Simulation summary

CaLaMg2Sn2 (P-3m1, #164) | r²SCAN | unit cell volume (Z = 1): 162.1 Å³
Cu2GeS3TeZn (P1, #1) | HSE | unit cell volume: 167.0 Å³ | number of formula units Z: 1
Au2Pd5V (Pbam, #55) | r²SCAN | unit cell volume: 246.9 Å³ | number of formula units Z: 2 | volume per atom: 15.43 Å³
Li2S4SnZn (C2/m, #12) | r2SCAN+rVV10 | unit cell volume: 695.0 Å³ | number of atoms in the cell: 32
Cr2TcS4 (C2/m) | r²SCAN | unit cell volume: 225.4 Å³ | number of atoms in the cell: 14
In4AlPSb4 (I-4m2) | MS-B86bl | unit cell volume (20 atoms): 648.2 Å³
Fr2MnI2Cl4 (I4/mmm) | HSE | unit cell volume (18 atoms): 649.4 Å³
GeKNi (P4/nmm, #129) | r2SCAN+rVV10 | unit cell volume (Z = 2): 168.4 Å³
LaO2Y (R-3m, #166) | GGA-PBEsol | unit cell volume (hexagonal axes, Z = 3): 243.6 Å³
hexagonal close-packed magnesium | PW91 | unit cell volume: 45.84 Å³ | number of atoms in the cell: 2 | volume per atom: 22.92 Å³
Ir2O6Ti (P21/c, #14) | r²SCAN | unit cell volume (18 atoms): 190.4 Å³ | volume per atom: 10.58 Å³
GePt2SnTi2 (R3m, #160) | rSCAN | unit cell volume (hexagonal axes, 18 atoms): 335.5 Å³
SnF2 (stannous fluoride) (Fm-3m, #225) | GGA-PBEsol | unit cell volume (12 atoms): 194.7 Å³
YRe2GeC (Cmcm) | r²SCAN | unit cell volume: 320.6 Å³ | number of atoms in the cell: 20
Sc2N4S (Fd-3m) | r²SCAN | unit cell volume (Z = 8): 586.3 Å³
AsBaFe2P (I4mm, #107) | GGA-PBE | unit cell volume: 189.3 Å³ | number of atoms in the cell: 10 | volume per atom: 18.93 Å³